{"compound": "2H-stannic sulfide", "system": "vacancy on the tin sublattice (V_{Sn})", "method": "r2SCAN+rVV10 with HSE06 band edges", "PL FWHM (300 K, hole capture, initial charge +1) [eV]": 0.41}
{"compound": "CaRh6SiP3", "space_group": "P-6m2", "method": "r2SCAN", "ρλ product along the least favorable axis [×10⁻¹⁶ Ω m²]": 22.9}
{"compound": "Y₄Pt₃Cu", "space_group": "Pm, No. 6", "method": "r2SCAN", "Fermi-level DOS including spin-orbit effects [per eV per atom]": 0.57, "atomization energy per atom with SOC [eV atom⁻¹]": 5.54}
{"compound": "Li₄Ca(BO₃)₂", "space_group": "Pnnm, No. 58", "system": "hole carriers", "method": "HSE06 + spin-orbit coupling", "remark": "The holes are so heavy that they may hop rather than move in bands, which the calculation assumes", "thermoelectric power at 900 K and a carrier density of 1e+18 cm⁻³ [uV/K]": 920, "thermoelectric power at 900 K and a carrier density of 1e+19 cm⁻³ [uV/K]": 722, "thermoelectric power at 900 K and a carrier density of 1e+20 cm⁻³ [uV/K]": 523, "thermoelectric power at 900 K and a carrier density of 1e+21 cm⁻³ [uV/K]": 324}
{"compound": "YZr2Sn", "space_group": "Cmcm", "method": "PBEsol", "ρ [g/cm3]": 6.57, "energy relative to the most stable decomposition products [meV/atom]": -13, "DOS at EF [per eV per atom]": 0.74}
{"compound": "DyRh3C", "space_group": "Pm-3m", "method": "r2SCAN", "DOS(EF) [per eV per atom]": 0.097}
{"compound": "FeIn", "space_group": "P4/mmm", "method": "AM05", "softest optical mode frequency at q = 0 (negative if unstable) [cm⁻¹]": 211.4}
{"compound": "Ni2InSbO6", "space_group": "R3", "method": "r2SCAN+U", "electron eff. mass (ab plane) [m0]": 0.31, "electron m* (∥ c) [m0]": 0.30}
{"compound": "Ta₂AlC MAX phase", "method": "r2SCAN", "Fermi-level DOS including spin-orbit effects [per eV per atom]": 0.35, "atomization energy per atom with SOC [eV atom⁻¹]": 7.16}
{"compound": "cubic ZrO₂(111) on an InSe(0001) [P-6m2] substrate", "method": "r2SCAN+rVV10 with HSE06 band edges", "valence band offset Ev(ZrO₂) − Ev(InSe) [eV]": -2.39, "conduction band offset Ec(ZrO₂) − Ec(InSe) [eV]": 1.50}
{"compound": "LiCrSnCl₆", "space_group": "P-31c, No. 163", "system": "recoil-free γ-ray resonance absorption by tin-119", "method": "r2SCAN", "Sn isomer shift relative to CaSnO₃ or SnO₂ [mm/s]": 4.34, "electric quadrupole splitting at the tin nucleus [mm/s]": 0.11, "electric field gradient Vzz at Sn [×10²¹ V/m²]": -1.39, "ηQ(Sn)": 0.00}
{"compound": "TlEuS₂", "space_group": "R-3m, No. 166", "method": "r2SCAN+rVV10", "cell volume per atom [Å³/atom]": 26.5}
{"compound": "Ba₇Bi₂AsO₂", "space_group": "I4/mmm, No. 139", "method": "r2SCAN+rVV10", "CIELAB lightness L*": 63, "color coordinate a*": -4, "b*": -1, "CIE 1976 a,b chroma": 4}
{"compound": "AlGaN₂(11-20) slab", "space_group": "P3m1, No. 156", "system": "film thickness 4.7 Å", "method": "HSE06@PBE", "surface EA [eV]": 3.47}
{"compound": "KLi2TiCl6", "space_group": "P-1", "method": "r2SCAN+U+rVV10", "Li quadrupolar coupling magnitude [MHz]": 0.010, "maximum lithium nuclear quadrupole resonance (NQR) frequency [MHz]": 0.005, "electric field gradient Vzz at Ti [×10²¹ V/m²]": 9.01, "ηQ(Ti)": 0.11, "Ti quadrupolar coupling magnitude [MHz]": 53.8, "maximum titanium nuclear quadrupole resonance (NQR) frequency [MHz]": 11.5}
{"compound": "SrAgZnGa2", "space_group": "I-4m2", "method": "r2SCAN", "partial DOS of Sr 4d states at EF per eV and Sr atom": 0.55, "partial DOS of Ag 4d states at EF per eV and Ag atom": 0.081, "partial DOS of Zn 3d states at EF per eV and Zn atom": 0.014, "partial DOS of Ga 4s states at EF per eV and Ga atom": 0.049, "partial DOS of Ga 4p states at EF per eV and Ga atom": 0.61}
{"compound": "orthorhombic SiSe₂(100) on a GaSe(0001) [P-6m2] substrate", "method": "r2SCAN+rVV10 with HSE06 band edges", "valence band offset Ev(SiSe₂) − Ev(GaSe) [eV]": -0.789, "conduction band offset Ec(SiSe₂) − Ec(GaSe) [eV]": 0.0870}
{"compound": "C18H13Cl2NO2", "space_group": "P-1", "method": "r2SCAN+rVV10", "electric field gradient Vzz at N [×10²¹ V/m²]": -9.00, "ηQ(N)": 0.09, "N quadrupolar coupling magnitude [MHz]": 4.45, "maximum nitrogen nuclear quadrupole resonance (NQR) frequency [MHz]": 3.43}
{"compound": "cubic ZnTe(110) covered by trigonal PdTe₂(0001)", "method": "r2SCAN+rVV10", "remark": "this method failed a lab check: work of separation", "work per unit area to separate the interface into two free surfaces [J m-2]": 0.240}
{"compound": "Li₂SiO₃ (dilithium metasilicate)", "space_group": "Cmc2₁, No. 36", "method": "r2SCAN", "max. EO coefficient rij [pm/V]": 2.15, "(n³r)_max [pm/V]": 9.05, "largest electro-optic n³r normalised to the permittivity along the field [pm/V]": 1.25}
{"compound": "ZnCoFe₄O₈", "space_group": "F-43m, No. 216", "method": "r2SCAN+U", "shear modulus [GPa]": 73.9, "elastic modulus (E) [GPa]": 195, "Poisson's ratio": 0.32, "ρ [g/cm3]": 5.23, "bulk modulus [GPa]": 184, "Ranganathan–Ostoja-Starzewski anisotropy index": 0.47, "measured": "Co0.5Zn0.5Fe2O4 (alloy, Fd-3m): Young's modulus = 164 GPa (polycrystal, sintered, measured density 5.19 g/cm3)"}
{"compound": "Cd₂HfO₄", "space_group": "C2/m, No. 12", "system": "+0.75% (001) biaxial strain", "method": "PET-MAD-S 1.6 (machine-learned potential)", "softest optical mode frequency at q = 0 (negative if unstable) [cm⁻¹]": 58.83}
{"compound": "Au6In2Si", "space_group": "R-3m", "method": "r2SCAN", "DOS(EF) [per eV per atom]": 0.31}
{"compound": "Mg2CdTe3", "space_group": "Cc", "system": "Cd on Te's site, site 4a at 0.37 0.09 0.12, in the growth that favours it most", "method": "r2SCAN+rVV10 with HSE06 band edges", "formation energy (EF = Eg/2) [eV]": 2.61}